{"compound": "ScCoSi", "space_group": "Pnma", "system": "(101) surface plane, ScSi-terminated, with Sc beneath", "method": "DFT-r2SCAN", "work function Φ [eV]": 3.35}
{"compound": "CoPd₄Au", "space_group": "Pmmm", "method": "DFT-r2SCAN", "logarithmic volume derivative of the magnetic moment": -0.16, "bulk modulus of elasticity [GPa]": 171}
{"compound": "Hg2CdS3", "space_group": "Cmc21", "system": "(100) surface", "method": "r2SCAN+rVV10", "γ_surf [J/m²]": 0.32}
{"compound": "Y₂ScFe₆Os₃B₆", "space_group": "R-3m", "method": "DFT-r2SCAN", "computed bandgap [eV]": 0.00}